At the DFT-r2SCAN level, Al2Ag2Cu3 (C2/m, no. 12) shows an E_hull of 69 meV/atom, a cohesive energy Ec of 3.62 eV atom⁻¹, an electronic DOS g(EF) of 0.25 per eV per atom, a bare electronic specific heat coefficient γ of 4.13 mJ/(mol K²) and a density ρ of 7.83 g/cc.
According to DFT-r2SCAN, Zn6RhMg2 (P42/mnm, no. 136) has an E_hull of 96 meV/atom, a cohesive energy Ec of 2.16 eV atom⁻¹, an electronic DOS g(EF) of 0.24 per eV per atom, a bare electronic specific heat coefficient γ of 5.13 mJ/(mol K²) and a density ρ of 6.83 g/cc.
According to DFT-r2SCAN, BaCu2Zn3 (P6/mmm) has an E_hull of 86 meV/atom, a cohesive energy Ec of 2.48 eV atom⁻¹, an electronic DOS g(EF) of 0.50 per eV per atom, a bare electronic specific heat coefficient γ of 7.08 mJ/(mol K²) and a density ρ of 6.89 g/cc.
At the r2SCAN, harmonic level, Ru2VSi (Fm-3m) shows a r2SCAN first phonon gap ω_top/ω_bottom (no gap = 1) of 1.03, a zero-point energy (ZPE) calculated with r2SCAN of 43.1 meV/atom and a DFT (r2SCAN) vibrational entropy at T = 298 K of 99.2 J/(mol K).